Mg2CdTe3 (Cc) by HSE06+D3 -> calculated minimum direct band gap 2.87 eV, calculated fundamental gap including spin–orbit effects 2.58 eV, density 4.63 g/cc, E_hull (compound itself excluded from the hull) 48 meV per atom
rhombohedral Li2TlMnBr6 (R-3, no. 148) by HSE06 -> calculated minimum direct band gap 1.56 eV, calculated fundamental gap including spin–orbit effects 1.38 eV
cubic Hg3V2O8 (P4_332, no. 212) by r²SCAN+U -> calculated minimum direct band gap 2.21 eV
trigonal RbKNbCl6 (P-31c, no. 163) by HSE06 -> calculated minimum direct band gap 1.65 eV
monoclinic IrV2O5 (Cc, no. 9) by r²SCAN+U -> calculated minimum direct band gap 0.25 eV
HfZrO4 (P21/c) by PBE0 -> calculated minimum direct band gap 6.19 eV, density 7.29 g/cc, E_hull (compound itself excluded from the hull) 43 meV per atom
hexagonal FrMnCl3 (P6_3/mmc, no. 194) by r²SCAN+U+rVV10 -> calculated minimum direct band gap 4.53 eV, calculated fundamental gap including spin–orbit effects 4.48 eV
CsLaNb2O7 (P4/mmm) by HSE06 -> calculated minimum direct band gap 3.35 eV, calculated fundamental gap including spin–orbit effects 3.07 eV